Simulation summary

Compound	Symmetry	System	Functional	Remark	Result
CuScSb2S5	Cmc21	Co on Sc's site	r²SCAN+rVV10 with HSE06 band edges	-	transition level above valence band (+1/0) 0.28 eV; transition level below conduction band (+1/0) 1.30 eV; transition level above valence band (0/-1) 0.66 eV; transition level below conduction band (0/-1) 0.91 eV; transition level above valence band (-1/-2) 1.53 eV; transition level below conduction band (-1/-2) 0.05 eV
Cu3N (cuprous nitride)	Pm-3m	interstitial copper	r²SCAN with HSE06 band edges	-	transition level above valence band (+1/0) 0.85 eV; transition level below conduction band (+1/0) 0.02 eV
ScTiSbO6	P-31c	substitutional tungsten impurity at the antimony site	r²SCAN with HSE06 band edges	-	transition level above valence band (0/-1) 3.76 eV; transition level below conduction band (0/-1) 0.68 eV
Pb2ZrTiO6	P4mm	O vacancy, site 4d at 0.26 0.26 0.35	r²SCAN with HSE06 band edges	further charges may be stable	transition level above valence band (+2/+1) 2.92 eV; transition level below conduction band (+2/+1) 0.55 eV
zinc blende gallium monophosphide	-	complex formed by a substitutional nitrogen impurity at the phosphorus site and a gallium vacancy	hybrid DFT (HSE06)	N_P–v_Ga(+1) can rearrange into a lower defect; the host may rearrange around N_P–v_Ga(+1); N_P–v_Ga can rearrange into a lower defect; at or just beyond a band edge in HSE06	transition level above valence band (+1/0) -0.07 eV; transition level below conduction band (+1/0) 2.31 eV
InAsSe3	Cmc2_1	substitutional tin impurity at the arsenic site	DD-RSH-CAM	further charges may be stable	transition level above valence band (+1/-1) 0.79 eV; transition level below conduction band (+1/-1) 0.46 eV
kyawthuite (bismuth antimonate)	-	interstitial antimony	DD-RSH-CAM	further charges may be stable	transition level above valence band (+5/+3) 2.18 eV; transition level below conduction band (+5/+3) 2.88 eV; transition level above valence band (+3/+1) 4.00 eV; transition level below conduction band (+3/+1) 1.06 eV
RbSmO2	R-3m	N on O's site	r²SCAN with HSE06 band edges	4f levels left out	transition level above valence band (0/-1) 2.38 eV; transition level below conduction band (0/-1) 2.55 eV
sapphire (aluminium oxide)	-	complex formed by a substitutional calcium impurity at the aluminum site and an aluminum vacancy	hybrid DFT (HSE06)	Ca_Al–v_Al(+3) can rearrange into a lower defect; the host may rearrange around Ca_Al–v_Al(+3); Ca_Al–v_Al(+2) can rearrange into a lower defect; the host may rearrange around Ca_Al–v_Al(+2); Ca_Al–v_Al can rearrange into a lower defect	transition level above valence band (+3/+2) 0.10 eV; transition level below conduction band (+3/+2) 8.00 eV
KGaH4	Pnma	Sn on Ga's site	hybrid DFT (HSE06)	-	transition level above valence band (+1/-1) 4.10 eV; transition level below conduction band (+1/-1) 2.14 eV
Sr4Hf3SnO12	P-1	Sb on Sn's site	DD-RSH-CAM	-	transition level above valence band (+1/-1) 5.42 eV; transition level below conduction band (+1/-1) 1.85 eV
Cd2BeO3	Cmc2_1	substitutional nitrogen impurity at the oxygen site, 8b site (0.14, 0.19, 0.55)	r²SCAN with HSE06 band edges	-	transition level above valence band (+1/0) 0.93 eV; transition level below conduction band (+1/0) 1.22 eV; transition level above valence band (0/-1) 1.66 eV; transition level below conduction band (0/-1) 0.49 eV
hexagonal boron nitride	-	interstitial nitrogen	DD-RSH-CAM	-	transition level above valence band (+1/0) 1.37 eV; transition level below conduction band (+1/0) 5.37 eV; transition level above valence band (0/-1) 2.98 eV; transition level below conduction band (0/-1) 3.75 eV; transition level above valence band (-1/-3) 4.35 eV; transition level below conduction band (-1/-3) 2.39 eV
m-zirconium oxide	-	complex formed by a substitutional germanium impurity at the zirconium site and a substitutional niobium impurity at the zirconium site	hybrid DFT (HSE06)	-	transition level above valence band (+2/+1) 0.34 eV; transition level below conduction band (+2/+1) 4.87 eV; transition level above valence band (+1/-1) 3.58 eV; transition level below conduction band (+1/-1) 1.63 eV; transition level above valence band (-1/-2) 4.17 eV; transition level below conduction band (-1/-2) 1.04 eV
C (carbon)	Fd-3m	complex formed by a substitutional magnesium dopant and a substitutional silicon dopant	DFT (r2SCAN)	-	transition level above valence band (+1/0) -0.08 eV; transition level above valence band (0/-1) 3.62 eV; transition level above valence band (-1/-2) 4.28 eV
Ba2LaAg5S6	C2/m	substitutional nitrogen impurity at the sulfur site, atomic position 4i: 0.13, 0, 0.45	r²SCAN with HSE06 band edges	further charges may be stable	transition level above valence band (+1/-1) 0.38 eV; transition level below conduction band (+1/-1) 1.87 eV